1. Ag2Br6W [No. 148]: LDA volume of the unit cell (hexagonal axes, Z = 3) 674.1 Å³
2. Cu6Ni5 [No. 12]: r²SCAN volume of the unit cell 240.7 Å³, number of atoms in the cell 22
3. LaNaO6Sn2 [No. 225]: rSCAN volume of the unit cell (40 atoms) 522.3 Å³, volume per atom 13.06 Å³
4. Ni6SbZr [No. 123]: GGA-PBEsol volume of the unit cell (8 atoms) 100.3 Å³
5. chromium tribromide [No. 148]: rVV10 volume of the unit cell (hexagonal axes) 642.2 Å³, number of formula units Z 6
6. Ge2Sb2S7 [Fdd2]: r²SCAN volume of the unit cell (88 atoms) 3181 Å³
7. Hf2MgN5Zr2 [No. 8]: r²SCAN volume of the unit cell (Z = 2) 230.1 Å³, volume per atom 11.50 Å³
8. Nb2O12Pb2SrZr2 [No. 166]: SevenNet-0+D3(BJ) (machine-learned potential) volume of the unit cell (hexagonal axes) 823.9 Å³, number of formula units Z 3